First-principles data

Q: What does r2SCAN+rVV10 give for NbHBr6 [#2]?
A: The energy separation between the two highest valence bands is 0.14 eV.

Task: estimate the r2SCAN+rVV10 result for Cd(OH)Cl [#186].
Answer: energy separation between the two highest valence bands 0.00 eV